Simulation summary

formula & symmetry & method & long-wavelength refractive index & optical dielectric constant & index of refraction at 589 nm & double refraction at long wavelengths & Δn at 589 nm & direct absorption onset at α = 1 μm⁻¹ [eV] \\
\hline
NaCu3O2 & Ibam & r2SCAN shifted to the HSE06 gap & 2.36 & 5.58 & 2.56 & 0.155 & 0.248 & 2.45 \\